Calculations on BaCu2O2 in I41/amd with PBEsol+U yield a unit cell volume of 324.2 Å³ and a number of atoms in the cell of 20.

With DFT-LDA, we obtain for TiIr in P4/mmm, No. 123 a unit cell volume (Z = 1) of 28.54 Å³.

With r2SCAN meta-GGA, we obtain for Sc8P4Se3S in Fmm2 a unit cell volume of 1234 Å³ and a number of formula units Z of 4.

Calculations on ZrPtSi in P$\bar{6}$2m, No. 189 with GGA-PBEsol yield a unit cell volume (9 atoms) of 145.1 Å³.

With r2SCAN meta-GGA, we obtain for Be$_{4}$Si$_{3}$CN$_{8}$ in C2, No. 5 a unit cell volume of 249.8 Å³ and a number of formula units Z of 2.

With PET-OMat-S (machine-learned potential), we obtain for Sn$_{5}$Ge$_{2}$Si$_{5}$ in P3m1, No. 156 a unit cell volume (Z = 1) of 323.3 Å³.

Calculations on ordered InP$_{0.5}$As$_{0.5}$ in R3m, No. 160 with r2SCAN+D3(BJ) yield a unit cell volume (hexagonal axes, 24 atoms) of 641.3 Å³.

Calculations on NdCo2Cd in Pmma with r2SCAN meta-GGA (remark: doubtful) yield a unit cell volume (Z = 2) of 151.0 Å³.

With GGA-PBEsol, we obtain for In3Al2As5 in Imm2 a unit cell volume of 517.7 Å³ and a number of formula units Z of 2.

Calculations on MgAg$_{2}$Sn in P4/mmm, No. 123 with BEEF-vdW yield a unit cell volume of 82.60 Å³ and a number of formula units Z of 1.

Calculations on orthorhombic YFeO$_{3}$ with MACE-MPA-0 (machine-learned potential) yield a unit cell volume (20 atoms) of 235.3 Å³.

Calculations on LiCu3TiSe4 in P-43m with rev-vdW-DF2 yield a unit cell volume (Z = 1) of 188.3 Å³ and a volume per atom of 20.93 Å³.

With PET-OMat-S (machine-learned potential), we obtain for Sc$_{2}$RuZn$_{2}$ in I4/mmm, No. 139 a unit cell volume of 172.4 Å³ and a number of formula units Z of 2.

Calculations on HfCu$_{2}$P$_{2}$ in P$\bar{3}$m1, No. 164 with r2SCAN meta-GGA yield a unit cell volume (Z = 1) of 76.00 Å³.

Calculations on CrB-type SrSi with SevenNet-l3i5 (machine-learned potential) yield a unit cell volume of 222.8 Å³ and a number of atoms in the cell of 8.

With r2SCAN-L, we obtain for PdNiSi$_{2}$ in Pmc2$_{1}$, No. 26 a unit cell volume of 108.3 Å³ and a number of atoms in the cell of 8.

Calculations on Sn$_{2}$GeC$_{5}$ in Amm2, No. 38 with GGA-PBEsol yield a unit cell volume (Z = 2) of 194.1 Å³.

With GGA-PBEsol, we obtain for Ni$_{3}$AuIn$_{5}$Sn$_{3}$ in Cm, No. 8 a unit cell volume (24 atoms) of 487.9 Å³.

Calculations on K$_{2}$SBr$_{3}$I$_{3}$ in R3m, No. 160 with GGA-PBEsol yield a unit cell volume (hexagonal axes) of 904.4 Å³ and a number of formula units Z of 3.

With MS1, we obtain for Li3LaBi2 in P-3m1 a unit cell volume of 144.2 Å³, a number of atoms in the cell of 6 and a volume per atom of 24.04 Å³.

Calculations on NaZn$_{3}$InTe$_{5}$ in P2$_{1}$3, No. 198 with r2SCAN+rVV10 yield a unit cell volume (Z = 4) of 1173 Å³.

With HSE06 hybrid DFT, we obtain for In$_{4}$Ga$_{3}$P$_{3}$As$_{4}$ in R3m, No. 160 a unit cell volume (hexagonal axes) of 1049 Å³, a number of atoms in the cell of 42 and a volume per atom of 24.97 Å³.

Calculations on MgSc$_{5}$Pt$_{4}$ in P4/mmm, No. 123 with GGA-PBEsol yield a unit cell volume of 181.6 Å³ and a number of formula units Z of 1.

Calculations on C15 NpIr$_{2}$ with r2SCAN meta-GGA yield a unit cell volume (24 atoms) of 433.7 Å³ and a volume per atom of 18.07 Å³.

Calculations on AlSO2Cl3 in P-1 with r2SCAN+D4 yield a unit cell volume (Z = 2) of 312.6 Å³.

Calculations on Ba$_{2}$AuGaO$_{4}$ in P4/mmm, No. 123 with SevenNet-0 (machine-learned potential) yield a unit cell volume (8 atoms) of 137.1 Å³.

Calculations on NaTlO$_{2}$ in I$\bar{4}$2d, No. 122 with r2SCAN+rVV10 yield a unit cell volume of 246.4 Å³, a number of formula units Z of 4 and a volume per atom of 15.40 Å³.

Calculations on NaLiSi$_{4}$N$_{6}$ in Cm, No. 8 with GGA-PBEsol yield a unit cell volume of 245.2 Å³ and a number of formula units Z of 2.

Calculations on V$_{3}$BN in Pnma, No. 62 with r2SCAN meta-GGA yield a unit cell volume (20 atoms) of 196.6 Å³.

Calculations on TaWMo in Fmm2 with r2SCAN meta-GGA yield a unit cell volume of 196.8 Å³ and a number of formula units Z of 4.

Calculations on MoMn$_{2}$Al$_{5}$ in I4/mmm, No. 139 with HSEsol (remark: doubtful) yield a unit cell volume of 230.7 Å³ and a number of atoms in the cell of 16.

Calculations on PdNiGe$_{2}$ in P2$_{1}$/m, No. 11 with rev-vdW-DF2 yield a unit cell volume (8 atoms) of 122.8 Å³.